Task: estimate the r2SCAN result for Ti2VAlC [P4/mmm].
Answer: states at the Fermi level per eV per atom of its element (Ti 3d) 0.43, states at the Fermi level per eV per atom of its element (V 3d) 0.30, states at the Fermi level per eV per atom of its element (Al 3p) 0.038 and states at the Fermi level per eV per atom of its element (C 2p) 0.015

Q: What does r2SCAN give for MnZrHf2 [P4/mmm, #123]?
A: The volume is 20.6 Å³ per atom.

Q: What does r2SCAN give for WZrBaN4 [P2_1/m, #11]?
A: The quadrupole coupling size (Zr) is 39.7 MHz, the highest NQR line (Zr) is 11.8 MHz, the field gradient Vzz (W) is -32.8 ×10²¹ V/m² and the field gradient's asymmetry (W) is 0.25.

Q: What does LDA give for ZrSeTe [P3m1, #156]?
A: The density of states within about 0.2 eV of the Fermi level is 0.240 states/eV per atom.

Task: estimate the r2SCAN+rVV10 result for C16H13BrO2 [P2_1, #4].
Answer: electrons per atom (filled shells, Br 4p) 5.0 and band centre from the valence band top (filled shells, Br 4p) -2.99 eV

Task: estimate the r2SCAN result for GaAlP2 [I-42d].
Answer: mean on site force constant (Ga) 168 N/m, mean on site force constant (Al) 184 N/m and mean on site force constant (P) 202 N/m

Task: estimate the r2SCAN result for RuBa2K3O6 [C2/m, #12].
Answer: field gradient Vzz (Ba) 21.4 ×10²¹ V/m², field gradient's asymmetry (Ba) 0.15, quadrupole coupling size (Ba) 122 MHz, highest NQR line (Ba) 61.2 MHz, field gradient Vzz (Ru) 0.46 ×10²¹ V/m² and field gradient's asymmetry (Ru) 0.96

Task: estimate the PBEsol result for In2Au2Sb [P-3m1, #164] (+2% (0001) biaxial strain, out-of-plane dimension fixed).
Answer: computed band gap 0.00 eV